Computed values

According to HSE06, orthorhombic NbLuGe$_4$ (space group Amm2) has a density of states within about 0.2 eV of the Fermi level of 0.138 states/eV per atom. At the r2SCAN+U level, NaCd2CrF8 (space group Cmmm) shows a formation energy of -2.76 eV per atom.